Simulation summary

Compound, Theory, Remark, Result
P42/nmc HgI2(001) on Fm-3m PbSe(100), r²SCAN+rVV10, -, work of separation 0.31 J/m²; shortest distance across 3.87 Å; interface dipole 0.11 eV
"β-K2SO4 (001) on a cubic Si (100) substrate, lattice match 2", r²SCAN+rVV10, -, work of separation 0.566 J/m²; shortest distance across 1.82 Å; interface dipole -3.00 eV
"bcc Na (110) on a hexagonal WB2 (0001) substrate, lattice match 3", r²SCAN+rVV10, -, work of separation 1.90 J/m²; shortest distance across 2.58 Å; contact potential -3.48 eV
Fm-3m LiI(100) on F-43m AlAs(100), r²SCAN+rVV10, -, work of separation 0.397 J/m²; shortest distance across 2.51 Å; interface dipole -0.560 eV
hexagonal AuSn (10-10) on an InSe (0001) [P6_3/mmc] substrate, r²SCAN+rVV10, this method failed a lab check: work of separation, work of separation 0.30 J/m²
tetragonal LaOBr (001) on a tetragonal PrOCl (001) substrate, r²SCAN+rVV10, -, work of separation 0.574 J/m²; shortest distance across 3.32 Å; interface dipole 0.0105 eV
α-Al (100) on a tetragonal FeGa3 (001) substrate, r²SCAN+rVV10, this method failed a lab check: work of separation, work of separation 2.20 J/m²
"hexagonal Al5C3N (0001) on a hexagonal MoSe2 (0001) substrate, lattice match 2", r²SCAN+rVV10, -, work of separation 0.407 J/m²; shortest distance across 3.19 Å; interface dipole -0.273 eV
rhombohedral PtTe (0001) on a CsCl-type NdHg (111) substrate, r²SCAN+rVV10, -, work of separation 1.71 J/m²; shortest distance across 2.91 Å; contact potential 2.18 eV
"orthorhombic Mo2C (010) on a tetragonal MoSi2 (110) substrate, lattice match 2", r²SCAN+rVV10, -, work of separation 4.31 J/m²; shortest distance across 1.96 Å; contact potential 0.331 eV
P6222 NbGe2(10-10) on Cmcm Sr2Ta2O7(010), r²SCAN+rVV10, this method failed a lab check: work of separation, work of separation 1.05 J/m²
cubic HoTl (110) on a cubic antiperovskite Ca3PN (110) substrate, r²SCAN+rVV10, this method failed a lab check: work of separation, work of separation 1.24 J/m²
orthorhombic CuTe (001) on a trigonal PtSe2 (0001) substrate, r²SCAN+rVV10, -, work of separation 0.32 J/m²; shortest distance across 3.62 Å; contact potential -0.10 eV
orthorhombic CrB (010) on an orthorhombic BaI2 (100) substrate, r²SCAN+rVV10, this method failed a lab check: work of separation, work of separation 0.80 J/m²
cubic Ti2C (110) on a tetragonal ZrH2 (101) substrate, r²SCAN+rVV10, -, work of separation 2.93 J/m²; shortest distance across 1.85 Å; contact potential 0.20 eV
Pmmn Cu3Sn(100) on P63/mmc WSe2(0001), r²SCAN+rVV10, this method failed a lab check: work of separation, work of separation 0.41 J/m²
"zinc-blende ZnTe (100) on a tetragonal CdSnAs2 (100) substrate, lattice match 3", r²SCAN+rVV10, -, work of separation 1.31 J/m²; shortest distance across 2.41 Å
Fm-3m Ir(110) on Im-3m Ra(110), r²SCAN+rVV10, -, work of separation 2.82 J/m²; shortest distance across 3.07 Å; contact potential 2.93 eV
rhombohedral GeTe (11-20) on a rhombohedral AlF3 (11-20) substrate, r²SCAN+rVV10, -, work of separation 0.313 J/m²; shortest distance across 2.59 Å; interface dipole -1.52 eV
"tetragonal SrGa4 (112) on a monoclinic CuAl (001) substrate, lattice match 2", r²SCAN+rVV10, -, work of separation 1.96 J/m²; shortest distance across 2.44 Å; contact potential -0.627 eV
Pt (111) deposited on SrMoO4 (001), r²SCAN+rVV10, this method failed a lab check: a work of adhesion's change between two substrates, work of separation 0.73 J/m²; work of adhesion (at most twice the metal's surface energy) 0.73 J/m²; contact angle 131 degrees
cubic LaN (100) on an orthorhombic BaTiO3 (100) substrate, r²SCAN+rVV10, -, work of separation 1.78 J/m²; shortest distance across 1.94 Å
tetragonal ZrAl3 (001) on a cubic CdS (110) substrate, r²SCAN+rVV10, this method failed a lab check: work of separation, work of separation 1.29 J/m²
"pyrite-type PdSb2 (100) on a fcc Cu (111) substrate, lattice match 2", r²SCAN+rVV10, -, work of separation 1.84 J/m²; shortest distance across 2.46 Å; contact potential -0.340 eV